Simulation summary

According to r2SCAN+rVV10, non-crystalline (ZnO)0.56(SnO2)0.44 (remark: a learned potential made the glass) has a specific heat capacity in the harmonic approximation at 100 K of 0.191 kJ/(kg K), a specific heat capacity in the harmonic approximation at 150 K of 0.277 kJ/(kg K), a specific heat capacity in the harmonic approximation at 200 K of 0.342 kJ/(kg K), a specific heat capacity in the harmonic approximation at 250 K of 0.390 kJ/(kg K), a specific heat capacity in the harmonic approximation at 300 K of 0.424 kJ/(kg K) and a specific heat capacity in the harmonic approximation at 400 K of 0.468 kJ/(kg K).